First-principles data

formula  space group  system  method  result
Co3CdN  Pm-3m  -  GGA-PBE  largest atomic moment 1.05 μB; magnetisation 0.67 T; size of the spin polarisation at Fermi level 52 %; lead of parallel spins over the best other order 27 meV per magnetic atom
CrB-type nickel monoboride  -  -3.6% isotropic strain within the (100) plane  revPBE  density of states within about 0.2 eV of the Fermi level 0.308 states/eV per atom; mean Fermi velocity 4.217 10⁵ m/s